Computed values

Task: estimate the PET-OMat-S+D3(BJ) (machine-learned potential) result for Ta$_3$VO$_{10}$ in No. 6.
Answer: cell volume (14 atoms) 190.2 Å³